Calculated properties

formula & symmetry & system & theory & remark & result \\
\hline
NaAlTe2 & I-42d & - & r2SCAN+rVV10 & - & ΔH_f -0.80 eV atom⁻¹ \\
monoclinic monocalcium gallate & - & Ga-on-Ca antisite (GaCa), 4e site at (0.46, 0.24, 0.15), most favorable growth conditions for the defect & r2SCAN with HSE06 band edges & further charges may be stable & formation energy at the VBM for charge state +1 -1.93 eV; formation energy at the VBM for charge state 0 2.05 eV; formation energy at the VBM for charge state -1 6.03 eV \\
C10H6O6 & No. 15 & - & PET-OMAD-S+D3(BJ) (machine-learned potential) & without LO-TO splitting & highest-frequency Γ mode without LO–TO splitting 3198 cm^-1 \\
Na3Tl3CoBr8 & No. 166 & - & r2SCAN+U+rVV10 & - & energy above the convex hull 45 meV atom⁻¹; mass density 4.90 g/cc; formation energy with SOC -1.157 eV atom⁻¹ \\
Cr2HfGeSe6 & Fdd2 & - & DFT (r2SCAN) & - & incompressibility 47 GPa \\
In2GaF8 & No. 12 & - & DFT (r2SCAN) & - & unscreened Drude plasma frequency ħω_p 2.64 eV; minimum principal-axis bare plasma energy ħω_p,min 2.05 eV; lowest plasmon energy ħω_pl 2.18 eV; interband absorption onset energy 7.03 eV; width of the transparent window on the high-energy side of the plasmon 4.86 eV; Q_LSP (−ε′/ε″) at 633 nm 0.00 \\
gadolinium titanate & No. 227 & Ti 2p core level, reference: titanium, in space group 194 & DFT (r2SCAN) & - & core-electron binding energy (CEBE) measured from the VB top 455.37 eV; binding energy shift ΔE_B 1.57 eV; initial-state term of the binding energy shift ΔE_B -0.14 eV; screening correction to the initial-state core-level shift 1.71 eV \\
calcium chromate(VI) & No. 141 & - & DFT (r2SCAN) & - & magnetization M 0.00 μB/atom \\